Simulation summary

## Na3Y2ScTe6 [C2/m, no. 12]
r²SCAN shifted to the HSE06 gap + SOC results
n(589 nm, E ⊥ ab): 2.81
RI at 589 nm (along b): 3.31
refractive index na at 589 nm: 3.31

## ordered CuSn0.5Si0.5As2 [I-4, no. 82]
r2SCAN results
unscreened free-carrier plasma energy ħω_p: 3.74 eV
minimum unscreened plasma energy over polarizations: 3.67 eV
lowest-energy plasmon: 16.26 eV
αs (opaque sample): 55 %
T_lum (film thickness 10 nm): 55 %
width of the hyperbolic region: 0.00 eV